Simulation summary

Crystal & Symmetry & System & Method & Polycrystalline transverse sound velocity [km s⁻¹] & Debye characteristic temperature from elastic data [K] & experiment \\
\hline
ordered AlP$_{0.5}$Sb$_{0.5}$ & P$\bar{4}$m2, #115 & - & PBEsol & 3.195 & 364.3 & - \\
AlBAs2 & R3m & +1.6% biaxial strain in the (0001) plane & PBEsol & 3.696 & 459.0 & - \\
ordered AgIn$_{0.5}$Ga$_{0.5}$Te$_2$ & I$\bar{4}$, #82 & - & PET-OMAD-S (machine-learned potential) & 1.661 & 175.5 & - \\
rock-salt CsCl & Fm$\bar{3}$m, #225 & - & PBEsol & 1.404 & 135.4 & CsCl (CsCl structure, Pm-3m): transverse speed of sound 1.585 km/s (polycrystal, derived from elastic constants and density, VRH average); CsCl (Pm-3m): Debye temperature 180 K (calorimetric, approximate high-temperature limit) \\